Sr3InO (C2/m); r²SCAN+rVV10; CIELAB lightness: 72; a* value: -6; b* coordinate in CIELAB colour space: 15; chroma in the CIE L*a*b* colour space: 16
Ta2NbB2 (P4/mbm); r²SCAN; CIELAB lightness: 77; a* value: 2; b* coordinate in CIELAB colour space: 1; chroma in the CIE L*a*b* colour space: 2
Y2ZrInN (P4/mmm); r²SCAN; CIELAB lightness: 77; a* value: -2; b* coordinate in CIELAB colour space: -1; chroma in the CIE L*a*b* colour space: 2
La6RuRhPt2 (R3); r²SCAN; CIELAB lightness: 75; a* value: 1; b* coordinate in CIELAB colour space: 0.00; chroma in the CIE L*a*b* colour space: 1
V3Ru5 (Pbam); r²SCAN; CIELAB lightness: 85; a* value: 0.00; b* coordinate in CIELAB colour space: -1; chroma in the CIE L*a*b* colour space: 1
Pd2Au4Bi3 (C2/m); r²SCAN; CIELAB lightness: 81; a* value: -1; b* coordinate in CIELAB colour space: -2; chroma in the CIE L*a*b* colour space: 2
C14 WBe2; r²SCAN; CIELAB lightness: 80; a* value: 0.00; b* coordinate in CIELAB colour space: 3; chroma in the CIE L*a*b* colour space: 3
Ta3Mo (Pmma); r²SCAN; CIELAB lightness: 76; a* value: 2; b* coordinate in CIELAB colour space: 0.00; chroma in the CIE L*a*b* colour space: 2
ZnGa5 (P4/mmm); r²SCAN; CIELAB lightness: 97; a* value: 0.00; b* coordinate in CIELAB colour space: 0.00; chroma in the CIE L*a*b* colour space: 0.00
AgAu5Ge (P4/mmm); r²SCAN; CIELAB lightness: 87; a* value: 2; b* coordinate in CIELAB colour space: 11; chroma in the CIE L*a*b* colour space: 11
Na2CdSn (P63/mmc); r²SCAN; CIELAB lightness: 78; a* value: -5; b* coordinate in CIELAB colour space: -4; chroma in the CIE L*a*b* colour space: 6
Sr2Pt2In3Sn (Cm); r²SCAN; CIELAB lightness: 76; a* value: 2; b* coordinate in CIELAB colour space: -3; chroma in the CIE L*a*b* colour space: 3
Ti3RuRh2 (P4/mmm); r²SCAN; CIELAB lightness: 75; a* value: 1; b* coordinate in CIELAB colour space: -3; chroma in the CIE L*a*b* colour space: 3
CuTi4S8 (F-43m); r²SCAN; CIELAB lightness: 66; a* value: -8; b* coordinate in CIELAB colour space: 9; chroma in the CIE L*a*b* colour space: 12
MgPt5Si (P4/mmm); r²SCAN; CIELAB lightness: 81; a* value: -2; b* coordinate in CIELAB colour space: -3; chroma in the CIE L*a*b* colour space: 3
Mg3Au4Zn7 (C2/m); r²SCAN; CIELAB lightness: 87; a* value: 1; b* coordinate in CIELAB colour space: 1; chroma in the CIE L*a*b* colour space: 1
Sr2PtCu3 (Pmm2); r²SCAN; CIELAB lightness: 73; a* value: 1; b* coordinate in CIELAB colour space: -1; chroma in the CIE L*a*b* colour space: 2
Y2CoGe4 (Amm2); r²SCAN; CIELAB lightness: 75; a* value: 1; b* coordinate in CIELAB colour space: -1; chroma in the CIE L*a*b* colour space: 2
YRuP (Pnma); r²SCAN; CIELAB lightness: 71; a* value: 0.00; b* coordinate in CIELAB colour space: -2; chroma in the CIE L*a*b* colour space: 2
Sc6RhAg5 (Cmmm); r²SCAN; CIELAB lightness: 67; a* value: 14; b* coordinate in CIELAB colour space: 4; chroma in the CIE L*a*b* colour space: 15
BaLaIn (P4/nmm); r²SCAN; CIELAB lightness: 78; a* value: -3; b* coordinate in CIELAB colour space: -3; chroma in the CIE L*a*b* colour space: 5
Th6C3N2H (C2/m); r²SCAN; CIELAB lightness: 64; a* value: -1; b* coordinate in CIELAB colour space: 1; chroma in the CIE L*a*b* colour space: 2
NbRu2Pt (P4/mmm); r²SCAN; CIELAB lightness: 84; a* value: -1; b* coordinate in CIELAB colour space: -1; chroma in the CIE L*a*b* colour space: 2
DyOsB4 (Pbam); r²SCAN; CIELAB lightness: 69; a* value: 0.00; b* coordinate in CIELAB colour space: -2; chroma in the CIE L*a*b* colour space: 2
SrPt3Si2 (P63/mmc); r²SCAN; CIELAB lightness: 81; a* value: -9; b* coordinate in CIELAB colour space: 16; chroma in the CIE L*a*b* colour space: 18
ordered Na2ZnSn0.5Ge0.5 (Amm2); r²SCAN; CIELAB lightness: 79; a* value: -2; b* coordinate in CIELAB colour space: -3; chroma in the CIE L*a*b* colour space: 3
Ni4Pt3 (I4/mmm); r²SCAN; CIELAB lightness: 86; a* value: 1; b* coordinate in CIELAB colour space: 4; chroma in the CIE L*a*b* colour space: 5
Y3NiZn3Ge2 (P-62m); r²SCAN; CIELAB lightness: 77; a* value: -2; b* coordinate in CIELAB colour space: 5; chroma in the CIE L*a*b* colour space: 5
Pt2MnGa (P4/mmm); r²SCAN; CIELAB lightness: 74; a* value: 3; b* coordinate in CIELAB colour space: 0.00; chroma in the CIE L*a*b* colour space: 3
RuCuZn4 (Cmmm); r²SCAN; CIELAB lightness: 75; a* value: 1; b* coordinate in CIELAB colour space: 5; chroma in the CIE L*a*b* colour space: 5
Sr2Rh3Ga5 (Ibam); r²SCAN; CIELAB lightness: 79; a* value: 0.00; b* coordinate in CIELAB colour space: 6; chroma in the CIE L*a*b* colour space: 6
YSc2Ga6 (P6/mmm); r²SCAN; CIELAB lightness: 79; a* value: -3; b* coordinate in CIELAB colour space: -3; chroma in the CIE L*a*b* colour space: 4